Calculated properties

| compound | symmetry | system | functional | median group velocity of heat-carrying phonons along the direction of lowest thermal conductivity [km/s] | median relaxation time τ of the heat carriers in the most thermally resistive direction [ps] |
|---|---|---|---|---|---|
| YBiSe3 | R3m | at 600 K | r2SCAN+rVV10 | 1.4 | 56 |